## copper vanadium oxide (CuV$_{3}$O$_{8}$) (space group P-1)
PBEsol results
unit-cell volume (24 atoms): 297.4 Å³
volume per atom: 12.39 Å³

## ordered CdSi$_{0.5}$Ge$_{0.5}$PBi (space group C2)
r²SCAN+D3(BJ) results
unit-cell volume: 429.1 Å³
number of atoms in the cell: 16

## ruthenium aluminum germanide (Ru$_{4}$AlGe$_{3}$) (space group Pmmm)
r2SCAN results
unit-cell volume (Z = 1): 107.7 Å³

## BaNi3O6 (space group P-31m)
r²SCAN+U results
unit-cell volume: 128.3 Å³
number of formula units Z: 1

## Cs$_{2}$ZnCl$_{2}$F$_{3}$ (space group Cmmm)
LDA results
unit-cell volume (16 atoms): 328.7 Å³

## Mg2SnSiN4 (space group I-4)
PBE results
unit-cell volume: 199.6 Å³
number of atoms in the cell: 16

## MgIrLi2 (space group P4/mmm)
PBEsol results
unit-cell volume (4 atoms): 58.73 Å³
volume per atom: 14.68 Å³

## intermetallic Pd$_{12}$Au$_{3}$Al (space group P4/mmm)
r2SCAN results
unit-cell volume: 244.5 Å³
number of formula units Z: 1